Computed values

- V2HfN (P4/nmm): OFR2 unit cell volume (Z = 2) 100.6 Å³
- NpSbTe (P4/nmm): DFT (PBEsol) unit cell volume (Z = 2) 158.8 Å³
- GaAu6Ag2Sb (C2): hybrid DFT (HSE06) unit cell volume (20 atoms) 364.2 Å³
- B2 TiRu: DFT (PBEsol) unit cell volume (2 atoms) 28.21 Å³
- CrHfN2 (Imm2): DFT (PBE) unit cell volume (Z = 4) 169.3 Å³
- In2B2PSb3 (P-4m2): N12 unit cell volume 184.9 Å³, number of atoms in the cell 8, volume per atom 23.11 Å³
- ScInN2 (R-3m): TPSS unit cell volume (hexagonal axes, 12 atoms) 146.2 Å³, volume per atom 12.18 Å³
- BiCuVO6 (P1): r2SCAN+rVV10 unit cell volume (72 atoms) 913.7 Å³, volume per atom 12.69 Å³
- NbZrSiGe (Pmm2): DFT (PBEsol) unit cell volume 136.4 Å³, number of formula units Z 2, volume per atom 17.05 Å³
- PbSnGe2 (Pmc21): DFT (r2SCAN) unit cell volume (8 atoms) 242.0 Å³, volume per atom 30.25 Å³
- Os3Nb2Si (P63/mmc): DFT (r2SCAN) unit cell volume (Z = 2) 183.5 Å³
- Bi2TeO6 (P212121): HSEsol unit cell volume 533.2 Å³, number of formula units Z 4
- YRhPtSi2 (P4/nmm): DFT (PBE) unit cell volume 169.9 Å³, number of formula units Z 2
- CrInO3 (R-3): DFT (r2SCAN) unit cell volume (hexagonal axes, Z = 6) 335.5 Å³
- AgZn2BO4 (I-42m): DFT (r2SCAN) unit cell volume (Z = 2) 166.9 Å³
- Cu2LiKBr4 (I222): hybrid DFT (HSE06) unit cell volume 471.3 Å³, number of formula units Z 2, volume per atom 29.46 Å³
- Ga2Co2Ir2FeHf (P-4m2): DFT-LDA unit cell volume 103.9 Å³, number of formula units Z 1
- Os4Li3Si3 (C2/m): DFT (PBEsol) unit cell volume (Z = 2) 242.2 Å³
- LuSrAgTe3 (Cmcm): r2SCAN+rVV10 unit cell volume 715.7 Å³, number of formula units Z 4, volume per atom 29.82 Å³
- Li7O2Cl3 (I4/mmm): DFT (PBEsol) unit cell volume (Z = 2) 295.6 Å³
- W5Nb4Ta (P4/mmm): DFT (r2SCAN) unit cell volume 168.0 Å³, number of formula units Z 1, volume per atom 16.80 Å³
- TiMo3Se8 (Pmm2): DFT-LDA unit cell volume (12 atoms) 235.1 Å³
- GeScSbTe4 (Cm): rev-vdW-DF2 unit cell volume 858.0 Å³, number of atoms in the cell 28
- ordered Hf5Zn0.5Cd0.5 (I4/mmm): PET-OMat-S (machine-learned potential) unit cell volume 519.8 Å³, number of atoms in the cell 24
- Ag2LiCsCl4 (I-42m): r2SCAN+rVV10 unit cell volume 415.0 Å³, number of atoms in the cell 16
- InGaSe2 (P4/mmm): RPBE unit cell volume 98.78 Å³, number of formula units Z 1
- PbSnPd6In4 (C2/m): hybrid DFT (HSE06) unit cell volume (24 atoms) 435.1 Å³
- monoclinic HfO2 (P21/c): MACE-MPA-0 (machine-learned potential) unit cell volume (Z = 4) 141.0 Å³
- Au2MgSb (P4/mmm): DFT (r2SCAN) unit cell volume (4 atoms) 79.84 Å³
- Na6Tb8O18 (P21/c): r2SCAN0 unit cell volume 875.5 Å³, number of formula units Z 2, volume per atom 13.68 Å³
- InAg (P4/mmm): DFT-LDA unit cell volume (Z = 1) 38.48 Å³
- Co7GeSi (P3m1): DFT (PBE) unit cell volume 100.2 Å³, number of formula units Z 1